According to r2SCAN, a (1 0 0) slab of Rb3AuPb4 intermetallic in Pmmn, orthorhombic (outermost layer Pb, subsurface Rb3AuPb2) has a surface formation energy of 0.25 J m⁻².
At the r2SCAN level, Ti10BBi6 in P-31m shows a minimum Ti–B interatomic distance of 2.25 Å, a shortest Ti–Ti distance of 2.80 Å and a minimum Ti–Bi interatomic distance of 2.81 Å.
According to r2SCAN, Zn3Al4 intermetallic in P6/mmm, hexagonal has an average QTAIM atomic volume of Zn of 15.7 Å³ and an average QTAIM atomic volume of Al of 15.7 Å³.
At the HSE06 level, Sc on Y's site in amorphous Y2O3 (mean over sites) (remark: this method missed its lab check; a learned potential made the glass; only 3 of 6 sites gave a value) shows a vertical charge transition level above the VBM, charge +1 to 0 of 2.46 eV and an E_c − E_vert(+1→0) of 2.78 eV.
At the r2SCAN level, VAlB in Cmcm shows an unscreened free-carrier plasma energy ħω_p of 3.98 eV, a lowest principal unscreened plasma frequency of 1.88 eV, an energy of the lowest-lying plasmon of 20.99 eV, a solar absorptivity of the opaque material of 49 %, a light transmittance τ_v of a 10 nm layer of 19 % and a width of the photon-energy range with hyperbolic dispersion of 0.40 eV.
At the r2SCAN level, Ti3Ga2Al in C2/c shows an ε_1 at 633 nm of 3.5 and an imaginary dielectric function ε_2(633 nm) of 23.
According to r2SCAN+U, the francium chromium fluoride FrCrF5 in Pnma, orthorhombic has an absolute local spin moment on Cr including SOC of 1.61 μ_B.
According to r2SCAN, the cobalt aluminum germanide Co5Al4Ge in R-3m, rhombohedral has a modulus of rigidity (G) of 119 GPa and a modulus of elasticity in tension of 295 GPa.
At the r2SCAN level, AuZn4 intermetallic in I4/m, tetragonal shows a B_0 of 110 GPa.
At the r2SCAN level, Ba2Sc2(B2O5)(BO3)2 in P-1, triclinic shows a B_0 of 107 GPa.
At the r2SCAN level, WCrMnAl intermetallic in F-43m, cubic shows an unscreened free-carrier plasma energy ħω_p of 2.88 eV, an energy of the lowest-lying plasmon of 22.46 eV, a solar absorptivity of the opaque material of 47 %, a light transmittance τ_v of a 10 nm layer of 13 % and a ⟨ε_2^inter⟩ (800–2500 nm) of 15.
According to r2SCAN, ScTi2Mn9 intermetallic in R-3m, rhombohedral has a Sc local moment of -0.15 μ_B and a Ti local moment of -1.06 μ_B.
At the r2SCAN with HSE06 band edges level, interstitial Cl in C in Fd-3m (in the growth that favours it most) shows a defect formation energy with E_F halfway between the VBM and CBM of 22.98 eV.
According to r2SCAN, the zinc beryllium sulfide Zn3BeS4 in I-42m, tetragonal (evaluated at temperature T = 300 K) has a cutoff frequency for 50% of the phonon heat transport of 49 cm-1 and a cutoff frequency for 90% of the phonon heat transport of 94 cm-1.
According to r2SCAN+rVV10, C7H11Cl4N2Sb in C2/c has a principal EFG component V_zz at the Sb site of -10.1 ×10²¹ V/m², an EFG asymmetry parameter η at the Sb site of 0.02, a Sb quadrupolar coupling constant C_Q (absolute value) of 132 MHz and a highest-frequency Sb NQR line of 39.7 MHz.
At the r2SCAN level, the lanthanum beryllium hydride LaBeH5 in Imm2, orthorhombic shows a ρλ product along the least favorable axis of 243 ×10⁻¹⁶ Ω m².